DFT results

We ran DFT (r2SCAN) on chalcopyrite LISe (remark: signs depend on the cell's orientation) and found that its second-order NLO tensor element d14 is 19.9 pm/V.